DFT results

Crystal	Space group	System	Method	Remark	Result	experiment
strontium monoselenide	Fm-3m, no. 225	keeping the SrS lattice	TPSS	-	calculated minimum direct band gap 2.625 eV	unstrained SrSe (NaCl structure, Fm-3m): smallest direct gap = 4.47 eV (2 K, at X)
Sm4Ni3WO12	P-1, no. 2	-	HSE06	4f moments left out	maximum magnetic moment on an individual atom 1.69 μ_B; Js 0.10 T; energy by which FM order is favored over the best competing order -46 meV per magnetic atom	-
rubidium calcium trifluoride	Pm-3m, no. 221	-	r2SCAN	-	density 3.44 g/cm³; E_compound − E_competing phases -8 meV atom⁻¹; cohesive energy (E_coh) 4.81 eV per atom	density = 3.429 g/cm³ (cubic perovskite, 298 K, X-ray density)
LiMoO2(PO4)	P1, no. 1	-	r2SCAN	-	density 3.83 g/cm³; cohesive energy (E_coh) 5.27 eV per atom	-